DFT results

Crystal & Space group & Method & Conventional cell volume [Å³] & Number of formula units Z & Volume per atom [Å³] \\
\hline
Lu1 Na1 O2 & I41/amd & hybrid DFT (HSE06) & 208.4 & 4 & 13.03 \\